PBE+D3 predicts that delta′-LiAl₃ [Pm-3m] has a formation energy from the elements of -0.10 eV per atom.
HSE06 hybrid DFT gives F at an interstitial site (Fᵢ) in melt-quenched amorphous La₁₈.₁₈Hf₁₈.₁₈O₆₃.₆₄ (mean over sites) (remark: this method failed its lab check; a learned potential made the glass) an ε(0/-1) − Ev of 0.92 eV and an Ec − ε(0/-1) of 4.41 eV.
r2SCAN+D4 predicts that arsenic pentafluoride [P6₃/mmc] has a formation energy from the elements of -2.23 eV per atom.
Boltzmann equation in r2SCAN predicts that NaCoMnGeO6 [P312] (temperature: 300) has a mean phonon Γ/ω (r2SCAN, 300 K) of 1.2 % and a proportion of κL due to wave-like phonon tunnelling at room temperature (Boltzmann equation, r2SCAN) of 2.14 %.
HSE06 hybrid DFT gives the Ta-La pair (Ta_Hf–La_Hf) in ordered Hf₀.₅Zr₀.₅O₂ [Pc] (an ordered alloy) an ε(+1/0) − Ev of 0.60 eV, an Ec − ε(+1/0) of 4.98 eV, an ε(0/-1) − Ev of 4.82 eV, an Ec − ε(0/-1) of 0.76 eV, an ε(-1/-2) − Ev of 5.16 eV and an Ec − ε(-1/-2) of 0.42 eV.
r2SCAN with HSE06 band edges gives La on Ca's site in Ca4Ta2O9 [P21/c] (site 4e at 0.29 0.5 0.77, in the growth that favours it most) (remark: further charges may be stable) a defect formation energy ΔHD,q (q = +1, EF = EV) of -4.22 eV and a defect formation energy ΔHD,q (q = 0, EF = EV) of 0.68 eV.
r2SCAN50 gives zinc hexafluorotitanate [Fm-3m] (+3% biaxial strain in the (001) plane) a calculated band gap of 10.89 eV.
r2SCAN+SOC predicts that electrons in pyrochlore La2Ti2O7 [Fd-3m] has a largest ratio of power factor to scattering time at room temperature of 13 ×10¹⁰ W/(m K² s), a largest ratio of power factor to scattering time at 600 K of 31 ×10¹⁰ W/(m K² s) and a largest ratio of power factor to scattering time at 900 K of 37 ×10¹⁰ W/(m K² s).
r2SCAN+SOC gives n-type conduction in BiCuO₂ [P2₁/m] (remark: The undoped crystal's own electrons and holes change the coefficient by 10 μV/K or more up to 10¹⁸ per cm³ at 900 K, and the second set's often at heavier doping and lower temperature too. Those values hang on the gap, and on giving electrons and holes the same relaxation time. r2SCAN usually makes a gap too narrow. HSE06 gives these bands a gap of 1.75 eV) a S (900 K, doping 1e+18 cm⁻³) of -476 μV K⁻¹, a S (900 K, doping 1e+19 cm⁻³) of -357 μV K⁻¹, a S (900 K, doping 1e+20 cm⁻³) of -180 μV K⁻¹ and a S (900 K, doping 1e+21 cm⁻³) of -88 μV K⁻¹.
r2SCAN meta-GGA predicts that LaCuSn₂ [Cmcm] has an absolute value of eQV_zz/h at the copper nucleus of 3.05 MHz and a highest ν_NQR(Cu) of 1.55 MHz.
r2SCAN+U gives Zn₂FeAl₃O₈ [R-3m] (at 300 K) a frequency ω at which the normalized cumulative κL of 100 nm grains reaches 50% of 121 cm-1 and a frequency ω at which the normalized cumulative κL of 100 nm grains reaches 90% of 319 cm-1.
HSE06 hybrid DFT predicts that KLiBeS₂ [I-4m2] has a calculated direct band gap of 4.24 eV and a calculated band gap including spin-orbit coupling of 4.19 eV.
r2SCAN meta-GGA predicts that Y2Ni8P [Amm2] has a formation energy from the elements of -0.51 eV per atom.
r2SCAN meta-GGA predicts that Tl2Ba2CaCu2O8 [I4/mmm] has a modulus of rigidity of 49.6 GPa, an elastic modulus (E) of 126 GPa, a Poisson's ratio σ of 0.27, a theoretical density of 7.33 g/cm3, a bulk modulus of elasticity of 92.9 GPa and a universal anisotropy index A^U of 0.20. Experimentally, it has a density of 7.46 g/cm³ (2212, theoretical density of ideal crystal) and a bulk modulus of 120 GPa (adiabatic).
r2SCAN+rVV10 gives tetragonal PaAs₂(001)/cubic ScF₃(110), lattice match 2 a shortest interatomic distance across the interface of 2.28 angstrom and an interface dipole barrier of -1.58 eV.
r2SCAN meta-GGA gives CuGe₂As₃ [Cc] a Vzz(Cu) of 1.54 ×10²¹ V/m², a ηQ(Cu) of 0.91, an absolute value of eQV_zz/h at the copper nucleus of 8.19 MHz and a highest ν_NQR(Cu) of 4.62 MHz.